Within r2SCAN, LaAg$_3$Sn$_2$ (C2/m, monoclinic) is found to have an E$_{hull}$ of 35 meV per atom, a cohesive energy of 3.54 eV atom⁻¹, a density of states at the Fermi energy of 0.29 per eV per atom, a band value of the electronic specific heat coefficient of 4.02 mJ/(mol K²), a D$_{calc}$ of 8.36 g cm⁻³ and an energy of formation including the spin-orbit interaction of -0.361 eV atom⁻¹. Within r2SCAN, LaZn5Ga7 (Imm2) is found to have an E$_{hull}$ of 101 meV per atom, a cohesive energy of 2.54 eV atom⁻¹, a density of states at the Fermi energy of 0.33 per eV per atom, a band value of the electronic specific heat coefficient of 10.0 mJ/(mol K²) and a D$_{calc}$ of 7.00 g cm⁻³. Within r2SCAN, BaV$_6$Se$_8$ (R$\bar{3}$, rhombohedral) is found to have an E$_{hull}$ of 123 meV per atom, a cohesive energy of 4.46 eV atom⁻¹, a density of states at the Fermi energy of 0.59 per eV per atom, a band value of the electronic specific heat coefficient of 21.0 mJ/(mol K²) and a D$_{calc}$ of 5.40 g cm⁻³. Within r2SCAN, Sr$_2$Pt$_2$Sn$_3$ (C2/m, monoclinic) is found to have an E$_{hull}$ of 114 meV per atom, a cohesive energy of 4.28 eV atom⁻¹, a density of states at the Fermi energy of 0.46 per eV per atom, a band value of the electronic specific heat coefficient of 7.63 mJ/(mol K²), a D$_{calc}$ of 8.72 g cm⁻³ and an energy of formation including the spin-orbit interaction of -0.725 eV atom⁻¹. Tl$_2$Cu$_2$PuSe$_4$ (C2/m, monoclinic) was studied in r2SCAN+rVV10, where its E$_{hull}$ equals 0.0 meV per atom, its cohesive energy equals 3.86 eV atom⁻¹, its density of states at the Fermi energy equals 0.34 per eV per atom, its band value of the electronic specific heat coefficient equals 7.29 mJ/(mol K²), its D$_{calc}$ equals 8.31 g cm⁻³ and its energy of formation including the spin-orbit interaction equals -0.782 eV atom⁻¹. Pt$_2$SnBi$_3$ (Pm, monoclinic) was studied in r2SCAN+rVV10, where its E$_{hull}$ equals 21 meV per atom, its cohesive energy equals 4.21 eV atom⁻¹, its density of states at the Fermi energy equals 0.28 per eV per atom, its band value of the electronic specific heat coefficient equals 3.96 mJ/(mol K²), its D$_{calc}$ equals 12.32 g cm⁻³ and its energy of formation including the spin-orbit interaction equals -0.263 eV atom⁻¹. Sr$_3$Rh$_2$Ga$_4$ (C2/m, monoclinic) was studied in r2SCAN, where its E$_{hull}$ equals 70 meV per atom, its cohesive energy equals 3.67 eV atom⁻¹, its density of states at the Fermi energy equals 0.56 per eV per atom, its band value of the electronic specific heat coefficient equals 11.79 mJ/(mol K²) and its D$_{calc}$ equals 5.82 g cm⁻³. Y$_3$Se$_2$S (P$\bar{3}$m1, trigonal) was studied in r2SCAN, where its E$_{hull}$ equals 16 meV per atom, its cohesive energy equals 5.49 eV atom⁻¹, its density of states at the Fermi energy equals 0.50 per eV per atom, its band value of the electronic specific heat coefficient equals 7.14 mJ/(mol K²) and its D$_{calc}$ equals 5.51 g cm⁻³. Au$_4$SnSb$_3$ (Imm2, orthorhombic) was studied in r2SCAN, where its E$_{hull}$ equals 39 meV per atom, its cohesive energy equals 3.10 eV atom⁻¹, its density of states at the Fermi energy equals 0.37 per eV per atom, its band value of the electronic specific heat coefficient equals 6.88 mJ/(mol K²), its D$_{calc}$ equals 11.18 g cm⁻³ and its energy of formation including the spin-orbit interaction equals -0.032 eV atom⁻¹. Within r2SCAN, SrAu4Ga4 (P42/nmc) is found to have an E$_{hull}$ of 30 meV per atom, a cohesive energy of 3.41 eV atom⁻¹, a density of states at the Fermi energy of 0.36 per eV per atom, a band value of the electronic specific heat coefficient of 7.65 mJ/(mol K²), a D$_{calc}$ of 10.54 g cm⁻³ and an energy of formation including the spin-orbit interaction of -0.445 eV atom⁻¹. Within r2SCAN, Sr$_2$SnGe$_2$ (P4/mbm, tetragonal) is found to have an E$_{hull}$ of 50 meV per atom, a cohesive energy of 3.53 eV atom⁻¹, a density of states at the Fermi energy of 0.43 per eV per atom, a band value of the electronic specific heat coefficient of 5.05 mJ/(mol K²), a D$_{calc}$ of 5.25 g cm⁻³ and an energy of formation including the spin-orbit interaction of -0.611 eV atom⁻¹. Y2CuGaGe2 (Pmm2) was studied in r2SCAN, where its E$_{hull}$ equals 0.0 meV per atom, its cohesive energy equals 4.56 eV atom⁻¹, its density of states at the Fermi energy equals 0.38 per eV per atom, its band value of the electronic specific heat coefficient equals 5.40 mJ/(mol K²) and its D$_{calc}$ equals 6.33 g cm⁻³.